Simulation summary

B<sub>2</sub>Cd<sub>2</sub>O<sub>5</sub> (space group Pc)
functional: r2SCANh
unit cell volume: 202.9 Å³
number of formula units Z: 2
volume per atom: 11.27 Å³

β-AlLi
functional: WC
unit cell volume: 253.4 Å³
number of formula units Z: 8
volume per atom: 15.84 Å³